Calculated properties

Formula  Symmetry  Case  Method  Defect formation energy [eV]
BaPbOsO6  P312  neutral Xe interstitial, 27-atom cell, from the pure elements  mBEEF  2.4